Simulation summary

Cu2HgSnS2Se2 [P1, no. 1] by DFT (PBEsol) → energy relative to the Fmm2 order 8.326 meV/atom